Calculated properties

NdCuSn in P63mc | r2SCAN meta-GGA (remark: 4f moments left out) | net magnetization: 0.00 μB/atom